Simulation summary

At the rVV10 level, C$_8$H$_8$I$_4$ (P2$_1$/c) shows a cell volume (Z = 2) of 604.3 Å³ and a volume per atom of 15.11 Å³. According to r²SCAN+rVV10, MgZrO3 (R3c) has a cell volume V (hexagonal axes) of 342.3 Å³ and a number of atoms in the cell of 30. At the mBEEF level, OsAu$_5$ intermetallic (Cmmm) shows a unit-cell volume of 195.3 Å³ and a number of atoms in the cell of 12. According to PET-MAD-S 1.6 (machine-learned potential), In$_2$GaSb$_3$ (indium gallium antimonide) (C2/c) has a volume of the conventional unit cell of 637.9 Å³ and a number of atoms in the cell of 24. At the r2SCAN level, TlY5Te5 (C2/m) shows a unit cell volume (Z = 2) of 709.9 Å³ and a volume per atom of 32.27 Å³. According to PET-OMat-S (machine-learned potential), antifluorite dipotassium sulfide has a unit cell volume of 416.8 Å³ and a number of atoms in the cell of 12. According to PET-MAD-S 1.6+D3(BJ) (machine-learned potential), β-lithium nitride has a cell volume V of 64.43 Å³ and a number of atoms in the cell of 8. According to PET-OMAD-S (machine-learned potential), HfTa3B8 (P6/mmm) has a unit cell volume of 110.1 Å³ and a number of atoms in the cell of 12. According to HSE06, CaCdCu$_4$O$_6$ (calcium cadmium copper oxide) (Pmm2) has a volume of the unit cell (Z = 1) of 145.9 Å³. At the MACE-MPA-0 (machine-learned potential) level, Bi$_2$O$_2$Se (bismuth oxyselenide) (I4/mmm) shows a unit cell volume (Z = 2) of 190.6 Å³ and a volume per atom of 19.06 Å³. According to MACE-MPA-0 (machine-learned potential), Mg$_3$GaAlO$_6$ (magnesium gallium aluminum oxide) (R3m) has a conventional cell volume (hexagonal axes) of 371.9 Å³, a number of formula units Z of 3 and a volume per atom of 11.27 Å³. According to r2SCAN, CaRhSi (calcium rhodium silicide) (P4/nmm) has a volume of the unit cell of 117.1 Å³ and a number of formula units Z of 2. According to r2SCAN, Sc5CuAu4 (P4/mmm) has a unit cell volume (10 atoms) of 189.1 Å³ and a volume per atom of 18.91 Å³. According to revPBE, CdSnSi$_2$O$_7$ (C2) has a unit-cell volume of 278.3 Å³ and a number of formula units Z of 2. According to HSE06, Rh$_2$CuAl intermetallic (P4/mmm) has a unit cell volume of 51.61 Å³ and a number of atoms in the cell of 4. At the vdW-DF-cx level, LaGeI (R$\bar{3}$m) shows a volume of the unit cell (hexagonal axes, 18 atoms) of 573.7 Å³. According to PBEsol, CaMgAg5 (I-4m2) has a cell volume of 268.6 Å³, a number of formula units Z of 2 and a volume per atom of 19.18 Å³. At the r2SCAN level, BaLa$_2$WO$_7$ (barium lanthanum tungsten oxide) (P2$_1$/c) shows a unit cell volume (Z = 4) of 646.8 Å³. According to r2SCAN, BaYBS$_4$ (C2/m) has a cell volume V (Z = 4) of 650.3 Å³. At the LDA level, RuO2 (P42/mnm) shows a volume of the unit cell (6 atoms) of 60.49 Å³. According to r²SCAN+D3(BJ)-ATM, Al$_3$P$_2$As (Imm2) has a volume of the conventional unit cell of 252.9 Å³ and a number of atoms in the cell of 12. According to r2SCAN, WMo$_3$N$_4$ (tungsten molybdenum nitride) (Cmc2$_1$) has a cell volume of 323.2 Å³, a number of formula units Z of 4 and a volume per atom of 10.10 Å³. At the r²SCAN+U level, CrV2O6 (C2/m) shows a volume of the conventional unit cell (18 atoms) of 189.9 Å³. According to r2SCAN, YbPdZn (P-62m) has a conventional cell volume (Z = 3) of 173.2 Å³.